CaFe31 (Fm-3m)
functional: r2SCAN
total spin moment: 81.95 μB per formula unit

Ca5FeCr2O8 (Pmmm, orthorhombic)
functional: r²SCAN+U
total spin moment: 0.00 μB per formula unit

ThFeB4 (Cmmm, orthorhombic)
functional: r2SCAN
remark: another spin order may be lower
total spin moment: 1.93 μB per formula unit

CaZrIr4Si4 (P4/mmm, tetragonal)
functional: r2SCAN
total spin moment: 0.00 μB per formula unit